{"formula": "Y2ScTiO6", "sg": "R-3", "xc": "LDA+U", "remark": "another spin order may be lower", "net magnetic moment [μB/formula unit]": 1.0}
{"formula": "CaBeO2", "sg": "I-42d", "xc": "r2SCAN", "total magnetic moment [μB/formula unit]": 0.00}
{"formula": "Li47N11Te7", "sg": "P1", "xc": "r2SCAN", "total magnetic moment [μB per formula unit]": 0.00}
{"formula": "Mg5Rh6As6", "sg": "Im-3m", "xc": "r2SCAN", "total magnetic moment [μB per formula unit]": 0.00}
{"formula": "MgTaIr2", "sg": "I4/mmm", "xc": "r2SCAN", "magnetic moment per formula unit [μB]": 0.00}
{"formula": "CuV2O6", "sg": "P-1", "xc": "HSE06", "magnetic moment per formula unit [μB]": 1.00}
{"formula": "ReNbTe4", "sg": "P3m1", "xc": "LDA", "remark": "another spin order may be lower", "M_tot [μB per formula unit]": 0.66}
{"formula": "Co2AlCu", "sg": "P4mm", "xc": "HISS", "remark": "another spin order may be lower", "net magnetisation per formula unit [Bohr magnetons]": 3.66}
{"formula": "K3GaF6", "sg": "Fm-3m", "xc": "PBE", "net magnetisation per formula unit [Bohr magnetons]": 0.00}
{"formula": "Ag4GeTe4", "sg": "P2_1/c", "xc": "r2SCAN", "total spin moment per formula unit [μB]": 0.00}
{"formula": "Ba2LaRuS2O4", "sg": "I4/mmm", "xc": "PBEsol", "remark": "not the ground state", "total magnetic moment per formula unit [μB]": 2.5}
{"formula": "K2Mn(PO4)2", "sg": "P-3", "xc": "r2SCAN+U", "magnetic moment [μB/formula unit]": 3.00}
{"formula": "V4PbO8", "sg": "C2/m", "xc": "PBE+U", "remark": "another spin order may be lower", "net moment per formula unit [μB]": 2.00}
{"formula": "Er2Ir3PtSi4", "sg": "P-4m2", "xc": "PBE", "remark": "4f moments left out", "magnetic moment [μB per formula unit]": 0.00}
{"formula": "Ca2Cl3F", "sg": "C2/m", "xc": "r2SCAN+rVV10", "total magnetic moment per formula unit [μB]": 0.00}
{"formula": "sulvanite-type Cu3TaSe4", "xc": "r2SCAN+rVV10", "total spin moment per formula unit [μB]": 0.00}